Calculated properties

1. Cu₂I₆Te (space group R3̄, No. 148): DFT (LDA) lowest optical phonon at the zone centre (negative if imaginary) 30.32 cm⁻¹
2. CoPt3Si8 (space group Pm-3m): DFT-r2SCAN lowest optical phonon at the zone centre (negative if imaginary) 101.2 cm⁻¹
3. NO₃Sr₂Ta (space group Cmcm, No. 63), -3.6% biaxial strain in the (010) plane, other dimensions held: DFT-PBEsol lowest optical phonon at the zone centre (negative if imaginary) -75.03 cm⁻¹
4. Ti3Pt (space group Pm-3n): PET-OMat-S (machine-learned potential) lowest optical phonon at the zone centre (negative if imaginary) 113.5 cm⁻¹